Computed values

Ga2LiPSe2 [I-4m2, no. 119] by r²SCAN => volume of the conventional unit cell (12 atoms) 265.4 Å³, volume per atom 22.12 Å³
Ag2AlBaTe4 [I-42m, no. 121] by PBEsol => volume of the conventional unit cell (Z = 2) 486.5 Å³
CeCsPo2 [R-3m, no. 166] by r²SCAN+rVV10 => volume of the conventional unit cell (hexagonal axes) 535.2 Å³, number of formula units Z 3
Cl7Fr3Mn2 [I4/mmm, no. 139] by r²SCAN+U+rVV10 => volume of the conventional unit cell (Z = 2) 722.6 Å³
Ga2MoTi3 [P-3m1, no. 164] by r²SCAN => volume of the conventional unit cell 93.24 Å³, number of atoms in the cell 6
CsPt2S3 [R-3m, no. 166] by r²SCAN => volume of the conventional unit cell (hexagonal axes, Z = 6) 936.6 Å³, volume per atom 26.02 Å³
anatase O2Ti by PET-OMat-S (machine-learned potential) => volume of the conventional unit cell (Z = 4) 140.7 Å³, volume per atom 11.72 Å³
OZn by LDA => volume of the conventional unit cell (Z = 2) 45.89 Å³, volume per atom 11.47 Å³
Ga2AlIn2Sb5 [R3m] by r²SCANh => volume of the conventional unit cell (hexagonal axes, 30 atoms) 935.6 Å³
Sr2CdCl4F2 [P-4m2] by r²SCAN+D3 => volume of the conventional unit cell (Z = 1) 200.7 Å³
InGa2AlAs4 [P-4m2] by PET-OMAD-S+D3(BJ) (machine-learned potential) => volume of the conventional unit cell 186.9 Å³, number of atoms in the cell 8
BiK4O5Sb [Amm2, no. 38] by rev-vdW-DF2 => volume of the conventional unit cell (22 atoms) 476.6 Å³
ordered Hf0.8Zr0.2SSe [Cm, no. 8] by MACE-MPA-0+D3(BJ) (machine-learned potential) => volume of the conventional unit cell 685.9 Å³, number of atoms in the cell 30, volume per atom 22.86 Å³
KLi2Sb [Pmmn, no. 59] by r²SCAN => volume of the conventional unit cell 220.3 Å³, number of atoms in the cell 8
BHfRh3 [Pm-3m, no. 221] by CHGNet 0.3.0 (machine-learned potential) => volume of the conventional unit cell (Z = 1) 70.33 Å³
HfSZr [P-3m1, no. 164] by r²SCAN => volume of the conventional unit cell (6 atoms) 117.6 Å³
ordered In1.5Al0.5S3 [I41/amd, no. 141] by r²SCAN => volume of the conventional unit cell (80 atoms) 1806 Å³
Br4CMn4 [I-4, no. 82] by r²SCAN+rVV10 => volume of the conventional unit cell (Z = 2) 431.3 Å³
L12 Pt3In [Pm-3m] by PBE => volume of the conventional unit cell 66.75 Å³, number of formula units Z 1
MgGa2SnN4 [Pmm2] by PBEsol => volume of the conventional unit cell 101.2 Å³, number of atoms in the cell 8, volume per atom 12.65 Å³
CuInPdY [F-43m, no. 216] by r²SCAN => volume of the conventional unit cell (16 atoms) 299.9 Å³
Hg2MgSeTe2 [P3m1] by r²SCAN => volume of the conventional unit cell 194.8 Å³, number of atoms in the cell 6, volume per atom 32.47 Å³
HfRuTi4 [P4/mmm, no. 123] by HSE06 => volume of the conventional unit cell (6 atoms) 102.7 Å³
LaCo2Si [R-3m] by HISS => volume of the conventional unit cell (hexagonal axes) 199.8 Å³, number of atoms in the cell 12